DFT results

| formula | space group | case | method | result |
|---|---|---|---|---|
| Sr2MnHfSe5 | Cmc21 | at 300 K | r²SCAN+rVV10 | κ-weighted median phonon group velocity for transport along the least conductive direction 1.1 km s⁻¹; median lifetime of heat-carrying phonons along the direction of lowest thermal conductivity 12 ps |
| brownmillerite-type Sr$_{2}$MnAlO$_{5}$ | - | at a temperature of 300 K | r²SCAN+U | κ-weighted median phonon group velocity for transport along the least conductive direction 2.5 km s⁻¹; median lifetime of heat-carrying phonons along the direction of lowest thermal conductivity 6.8 ps |
| Rb$_{2}$USi$_{4}$O$_{12}$ | P$\bar{1}$ | at a temperature of 300 K | r²SCAN | median v$_{g}$ (heat carriers) 1.3 km s⁻¹ |
| Mn2VS6 | C2/m | at 300 K | r²SCAN+rVV10 | κ-weighted median phonon group velocity for transport along the least conductive direction 2.0 km s⁻¹; median lifetime of heat-carrying phonons along the direction of lowest thermal conductivity 38 ps |
| SrYAgTe$_{3}$ | P2$_{1}$/m | at a temperature of 300 K | r²SCAN+rVV10 | median speed of the phonons responsible for heat conduction along the easiest heat-flow direction 1.2 km s⁻¹; median lifetime of phonons carrying heat along the best-conducting direction 5.6 ps |
| LaCuMgS$_{3}$ | P2$_{1}$/m | at a temperature of 300 K | r²SCAN | median speed of the phonons responsible for heat conduction along the easiest heat-flow direction 1.9 km s⁻¹; median lifetime of phonons carrying heat along the best-conducting direction 5.1 ps |
| CaV$_{2}$O$_{6}$ (calcium metavanadate) | C2/c | at a temperature of 300 K | r²SCAN | median v$_{g}$ (heat carriers) 2.7 km s⁻¹ |
| AgIn3P2Te2 | P-4m2 | at 300 K | r²SCAN+rVV10 | median speed of the phonons responsible for heat conduction along the easiest heat-flow direction 1.1 km s⁻¹; median lifetime of phonons carrying heat along the best-conducting direction 11 ps |